Calculated properties

revTPSS gives Mo2CuAl5 (space group P-4m2) a cell volume V (Z = 1) of 114.6 Å³.